Crystal, Space group, Method, Result
cubic Laves phase LuAl2, -, r2SCAN meta-GGA, Lu 5d electron count per atom (filled states) 2.3; Lu 5d-band center vs. EF (occupied states) -2.03 eV; Lu 4f electron count per atom (filled states) 14; Lu 4f-band center vs. EF (occupied states) -4.76 eV; Al 3p electron count per atom (filled states) 2.2; Al 3p-band center vs. EF (occupied states) -3.36 eV
Zr2Ir3Sn2, R3m, r2SCAN meta-GGA, Zr 4d electron count per atom (filled states) 3.0; Zr 4d-band center vs. EF (occupied states) -3.48 eV; Ir 5d electron count per atom (filled states) 8.1; Ir 5d-band center vs. EF (occupied states) -3.59 eV; Sn 5s electron count per atom (filled states) 1.3; Sn 5s-band center vs. EF (occupied states) -9.00 eV
TiTaSi, Fddd, r2SCAN meta-GGA, Ti 3d electron count per atom (filled states) 2.9; Ti 3d-band center vs. EF (occupied states) -1.66 eV; Ta 5d electron count per atom (filled states) 4.2; Ta 5d-band center vs. EF (occupied states) -2.27 eV; Si 3p electron count per atom (filled states) 3.0; Si 3p-band center vs. EF (occupied states) -4.00 eV
La2Ag3Zn4In, P-4m2, r2SCAN meta-GGA, La 5d electron count per atom (filled states) 2.4; La 5d-band center vs. EF (occupied states) -1.95 eV; La 4f electron count per atom (filled states) 0.2; La 4f-band center vs. EF (occupied states) -1.40 eV; Ag 4d electron count per atom (filled states) 9.8; Ag 4d-band center vs. EF (occupied states) -5.17 eV
C8H4N4O2Pb, C222_1, r²SCAN+rVV10, O 2p electron count per atom (filled states) 4.7; centroid of the occupied O 2p PDOS (E_VBM = 0) -3.35 eV; N 2p electron count per atom (filled states) 3.3; centroid of the occupied N 2p PDOS (E_VBM = 0) -3.43 eV; H 1s electron count per atom (filled states) 0.7; centroid of the occupied H 1s PDOS (E_VBM = 0) -5.38 eV
BaCu2As2, P4/nmm, r2SCAN meta-GGA, As 4p electron count per atom (filled states) 4.2; As 4p-band center vs. EF (occupied states) -2.99 eV
Eu3Ni6Si2, Im-3m, r2SCAN meta-GGA, Eu 5d electron count per atom (filled states) 2.1; Eu 5d-band center vs. EF (occupied states) -2.77 eV; Eu 4f electron count per atom (filled states) 6.7; Eu 4f-band center vs. EF (occupied states) -0.46 eV; Ni 3d electron count per atom (filled states) 8.9; Ni 3d-band center vs. EF (occupied states) -1.93 eV
aluminium niobate, C2/m, r2SCAN meta-GGA, Al 3p electron count per atom (filled states) 0.6; centroid of the occupied Al 3p PDOS (E_VBM = 0) -3.99 eV; Nb 4d electron count per atom (filled states) 2.5; centroid of the occupied Nb 4d PDOS (E_VBM = 0) -3.93 eV; O 2p electron count per atom (filled states) 4.9; centroid of the occupied O 2p PDOS (E_VBM = 0) -2.69 eV
Y2Mg2Pd3, C2/m, r2SCAN meta-GGA, Y 4d electron count per atom (filled states) 2.1; Y 4d-band center vs. EF (occupied states) -2.24 eV; Pd 4d electron count per atom (filled states) 9.4; Pd 4d-band center vs. EF (occupied states) -3.31 eV
Ca2AlTaO6, P21/c, r2SCAN meta-GGA, Al 3p electron count per atom (filled states) 0.7; centroid of the occupied Al 3p PDOS (E_VBM = 0) -3.76 eV; Ta 5d electron count per atom (filled states) 2.4; centroid of the occupied Ta 5d PDOS (E_VBM = 0) -3.50 eV; O 2p electron count per atom (filled states) 5.1; centroid of the occupied O 2p PDOS (E_VBM = 0) -1.99 eV
Ba3BeON2, P4/mmm, r2SCAN meta-GGA, Ba 5p electron count per atom (filled states) 5.9; centroid of the occupied Ba 5p PDOS (E_VBM = 0) -12.74 eV; O 2p electron count per atom (filled states) 5.3; centroid of the occupied O 2p PDOS (E_VBM = 0) -2.89 eV; N 2p electron count per atom (filled states) 4.6; centroid of the occupied N 2p PDOS (E_VBM = 0) -1.55 eV
Y2Ni3Al9, C2/c, r2SCAN meta-GGA, Y 4d electron count per atom (filled states) 2.6; Y 4d-band center vs. EF (occupied states) -2.93 eV; Ni 3d electron count per atom (filled states) 8.9; Ni 3d-band center vs. EF (occupied states) -2.95 eV; Al 3p electron count per atom (filled states) 2.2; Al 3p-band center vs. EF (occupied states) -4.20 eV
Ag5SeF2, Cm, r2SCAN meta-GGA, Ag 4d electron count per atom (filled states) 9.9; Ag 4d-band center vs. EF (occupied states) -3.99 eV; Se 4p electron count per atom (filled states) 4.7; Se 4p-band center vs. EF (occupied states) -3.51 eV; F 2p electron count per atom (filled states) 5.7; F 2p-band center vs. EF (occupied states) -4.66 eV
Zr2RuSi2, C2/m, r2SCAN meta-GGA, Zr 4d electron count per atom (filled states) 3.1; Zr 4d-band center vs. EF (occupied states) -2.24 eV; Ru 4d electron count per atom (filled states) 7.5; Ru 4d-band center vs. EF (occupied states) -2.93 eV; Si 3p electron count per atom (filled states) 2.9; Si 3p-band center vs. EF (occupied states) -3.55 eV
La3IrAu2, C2/m, r2SCAN meta-GGA, La 5d electron count per atom (filled states) 2.1; La 5d-band center vs. EF (occupied states) -2.59 eV; La 4f electron count per atom (filled states) 0.2; La 4f-band center vs. EF (occupied states) -2.36 eV; Ir 5d electron count per atom (filled states) 8.0; Ir 5d-band center vs. EF (occupied states) -2.70 eV
ZrRhZnIn, F-43m, r2SCAN meta-GGA, Zr 4d electron count per atom (filled states) 3.3; Zr 4d-band center vs. EF (occupied states) -2.12 eV; Rh 4d electron count per atom (filled states) 8.4; Rh 4d-band center vs. EF (occupied states) -2.36 eV; Zn 3d electron count per atom (filled states) 9.9; Zn 3d-band center vs. EF (occupied states) -7.70 eV